DFT results

orthorhombic magnesium chromate (Cmcm) | DFT-r2SCAN | electron mass (along c): 2.4 m_e | electron mass (along b): 2.6 m_e | electron mass (along a): 6.1 m_e
trigonal Ni1 O6 Os1 Ra1 (P312) | r2SCAN+U | field gradient Vzz (O): 5.03 ×10²¹ V/m² | field gradient's asymmetry (O): 0.71 | quadrupole coupling size (O): 3.11 MHz | highest NQR line (O): 0.864 MHz
triclinic Ag1 Cl8 Li2 Pt1 (P-1) | DFT-r2SCAN | field gradient Vzz (Li): 0.068 ×10²¹ V/m² | field gradient's asymmetry (Li): 0.35 | quadrupole coupling size (Li): 0.065 MHz | highest NQR line (Li): 0.033 MHz | field gradient Vzz (Ag): -3.31 ×10²¹ V/m² | field gradient's asymmetry (Ag): 0.11
monoclinic Ba6 Br3 P1 Se2 (C2/m) | r2SCAN+rVV10 | field gradient Vzz (P): 0.83 ×10²¹ V/m² | field gradient's asymmetry (P): 0.06 | field gradient Vzz (Se): 2.09 ×10²¹ V/m² | field gradient's asymmetry (Se): 0.03
tetragonal Pd1 Sr2 (I4/mcm) | DFT-HSE06 (remark: doubtful: it includes the strain energy of another functional's geometry) | formation energy: -0.5 eV/atom
orthorhombic Ca1 Sn1 (Cmcm) | DFT-r2SCAN | field gradient Vzz (Ca): -0.66 ×10²¹ V/m² | field gradient's asymmetry (Ca): 0.22 | quadrupole coupling size (Ca): 0.653 MHz | highest NQR line (Ca): 0.139 MHz | field gradient Vzz (Sn): -17.9 ×10²¹ V/m² | field gradient's asymmetry (Sn): 0.42
tetragonal Cd1 Te2 Zn1 (P-4m2), tellurium-on-zinc antisite defect (Te_Zn) | r2SCAN+rVV10 with HSE06 band edges (remark: further charges may be stable) | zero phonon line (hole capture at charge -2): 1.21 eV | relaxation energy (hole capture at charge -2): 0.30 eV | mean phonon energy (hole capture at charge -2): 12 meV | lower bound on the Huang Rhys factor (hole capture at charge -2): 24.6 | classical barrier to nonradiative capture (hole capture at charge -2): 0.68 eV | emission peak if radiative (hole capture at charge -2): 0.91 eV
tetragonal Au5 Mg3 (P4/mmm) | DFT-r2SCAN | elastic constant (C11): 107 GPa | elastic constant (C12): 98.1 GPa | elastic constant (C13): 95.8 GPa | elastic constant (C33): 161 GPa | elastic constant (C44): 49.5 GPa | elastic constant (C66): 58.7 GPa